First-principles data

ordered Mg0.5Hg0.5Te (space group Pmn2_1), at 3 GPa by HSE → lowest optical phonon at the zone centre (negative if imaginary) 19.09 cm⁻¹
MnRhZn6 (space group P4/mmm) by r²SCAN, from the optical spectrum → plasma energy of the free electrons 3.26 eV
PbFe3(P2O7)2 (space group P2_1/c) by r²SCAN+U and HSE06 → highest polar longitudinal frequency 1218 cm-1
NiGeSbO6 (space group P-31c) by r²SCAN+U → sizes of spin moments (with spin-orbit coupling, Ni) 1.77 μB